First-principles data

compound  space group  functional  remark  result
CuCdSi  Fmmm  DFT (PBEsol)  -  conventional cell volume 378.2 Å³; number of formula units Z 8; volume per atom 15.76 Å³
Ti$_3$Mo$_4$ intermetallic  I4/mmm, tetragonal  vdW-DF2  -  conventional cell volume (Z = 2) 237.5 Å³
SnSe2O6  P21/c  SevenNet-l3i5 (machine-learned potential)  -  conventional cell volume (Z = 2) 287.8 Å³; volume per atom 15.99 Å³
rubidium barium chromium fluoride (RbBa$_2$Cr$_2$F$_{11}$)  I4/mmm, tetragonal  r2SCAN+U  -  conventional cell volume 536.0 Å³; number of formula units Z 2
zinc lead oxide (ZnPbO$_2$)  P4mm, tetragonal  rev-vdW-DF2  -  conventional cell volume (4 atoms) 65.46 Å³; volume per atom 16.37 Å³
YGaN2  P3m1  SCAN  -  conventional cell volume (4 atoms) 59.13 Å³
ordered LuScS$_2$Br$_{0.5}$Cl$_{1.5}$  Fmm2, orthorhombic  SCAN+rVV10  -  conventional cell volume (48 atoms) 1178 Å³; volume per atom 24.54 Å³
perovskite barium zirconium sulfide  -  r2SCAN+rVV10  -  conventional cell volume 497.2 Å³; number of formula units Z 4; volume per atom 24.86 Å³
IrCuZnSn  I-4m2  optPBE-vdW  -  conventional cell volume (Z = 2) 125.5 Å³
cesium strontium antimonide (CsSrSb)  P6$_3$/mmc, hexagonal  r2SCAN meta-GGA  -  conventional cell volume (6 atoms) 237.3 Å³; volume per atom 39.55 Å³
CaPtSi  P213  r2SCAN meta-GGA  -  conventional cell volume 255.4 Å³; number of formula units Z 4
lutetium platinum arsenide (LuPt$_5$As)  P4/mmm, tetragonal  PET-OMat-S (machine-learned potential)  -  conventional cell volume 119.1 Å³; number of atoms in the cell 7
LiMnInF6  P42nm  r2SCAN+U  -  conventional cell volume 225.7 Å³; number of formula units Z 2; volume per atom 12.54 Å³
ZrW$_2$S$_2$Se$_4$  C2, monoclinic  rVV10  -  conventional cell volume (Z = 2) 393.1 Å³; volume per atom 21.84 Å³
ZrAuAl intermetallic  Pnma, orthorhombic  PET-MAD-S 1.6 (machine-learned potential)  -  conventional cell volume (Z = 4) 219.9 Å³
B2 ScAg  Pm$\bar{3}$m, cubic  DFT-LDA  -  conventional cell volume 37.29 Å³; number of formula units Z 1
platinum (Pt)  R$\bar{3}$m, rhombohedral  DFT (PBEsol)  -  conventional cell volume (hexagonal axes) 135.8 Å³; number of atoms in the cell 9
AgCu2  P-3m1  EAM (force field)  -  conventional cell volume 41.49 Å³; number of formula units Z 1
Ni5PdGe3  Amm2  MACE-MPA-0 (machine-learned potential)  -  conventional cell volume (18 atoms) 226.2 Å³
copper zinc fluoride (Cu$_2$ZnF$_8$)  P2$_1$/c, monoclinic  r2SCAN meta-GGA  -  conventional cell volume (Z = 2) 263.1 Å³
lanthanum nickel oxide (LaNiO$_3$)  R$\bar{3}$c, rhombohedral  r2SCAN+U  -  conventional cell volume (hexagonal axes) 341.4 Å³; number of atoms in the cell 30
Al4SbP3  P-43m  r2SCAN meta-GGA  -  conventional cell volume 180.1 Å³; number of atoms in the cell 8
Nb$_3$Mo$_2$CrC$_5$N  Cm, monoclinic  DFT (PBEsol)  not the ground state  conventional cell volume (Z = 2) 252.1 Å³
ordered Al$_{0.5}$Ga$_{0.5}$Sb  C222, orthorhombic  DFT (PBE)  -  conventional cell volume 582.7 Å³; number of atoms in the cell 24
silver (Ag)  -  SevenNet-0 (machine-learned potential)  -  conventional cell volume (4 atoms) 72.37 Å³
SnIn$_2$S$_2$Te$_2$  I$\bar{4}$m2, tetragonal  PET-OMAD-S (machine-learned potential)  -  conventional cell volume 373.1 Å³; number of formula units Z 2
IrO3F  P21/c  r2SCAN+rVV10  -  conventional cell volume (Z = 8) 497.2 Å³; volume per atom 12.43 Å³
Ir$_3$Ag$_2$Cu$_2$ intermetallic  I4mm, tetragonal  r2SCAN meta-GGA  -  conventional cell volume 201.6 Å³; number of atoms in the cell 14; volume per atom 14.40 Å³
calcium lithium arsenide (CaLi$_4$As$_2$)  R$\bar{3}$m, rhombohedral  HSE06 hybrid DFT  -  conventional cell volume (hexagonal axes) 374.4 Å³; number of atoms in the cell 21
omega-phase titanium  -  DFT (PBEsol)  -  conventional cell volume (3 atoms) 49.44 Å³
PtCu3Al6  P3m1  EAM (force field)  -  conventional cell volume 159.6 Å³; number of atoms in the cell 10
Mg2In2O5  R3m  r2SCAN meta-GGA  -  conventional cell volume (hexagonal axes) 348.9 Å³; number of atoms in the cell 27